Simulation summary

Br4 F1 Pu2 (R-3m) | r2SCAN+U | states at the Fermi level 1.36 per eV per atom
ZrMoSi (Pnma) | PET-OMAD-S (machine-learned potential) | shear modulus (Hill average) 106.5 GPa | Young's modulus (Hill average) 264.3 GPa | Poisson's ratio (Hill average) 0.241 | longitudinal speed of sound in a polycrystal 6.574 km/s | transverse speed of sound in a polycrystal 3.840 km/s | elastic Debye temperature 498.0 K
amorphous Si0.214B0.243N0.543:H (30 at.% H, 2.367 g/cc) | r2SCAN+rVV10 (remark: a learned potential made the glass; this method failed its lab check; its conductivities tend to be low) | Allen-Feldman thermal conductivity at 300 K 1.01 W/(m K) | thermal diffusivity at 300 K 0.478 mm²/s
Fe4 Ir9 Rh3 (P-42m) | r2SCAN meta-GGA | energy of formation -0.11 eV/atom